Simulation summary

According to r2SCAN, Cu2Zn3Al in Fddd has a ΔE_hull of 73 meV atom⁻¹, a crystal binding energy relative to isolated atoms of 2.70 eV atom⁻¹, a DOS at the Fermi level of 0.29 per eV per atom, an unrenormalized Sommerfeld coefficient γ_0 of 4.08 mJ/(mol K²) and a ρ of 7.41 g/cm³.
According to r2SCAN, SrRu2Ge2 in Fddd, orthorhombic has a ΔE_hull of 0.0 meV atom⁻¹, a crystal binding energy relative to isolated atoms of 4.98 eV atom⁻¹, a DOS at the Fermi level of 0.20 per eV per atom, an unrenormalized Sommerfeld coefficient γ_0 of 2.40 mJ/(mol K²) and a ρ of 7.05 g/cm³.